Simulation summary

Q: What does r2SCAN+rVV10 give for the perovskite SmScO3(100) surface (remark: 4f levels left out)?
A: The surface electron affinity (semilocal DFT) is 1.49 eV and the surface IE (semilocal DFT) is 6.49 eV.

Task: estimate the r²SCAN result for the Mg3Te2Se(010) surface in Cc, monoclinic.
Answer: surface electron affinity (semilocal DFT) 3.21 eV and surface IE (semilocal DFT) 6.16 eV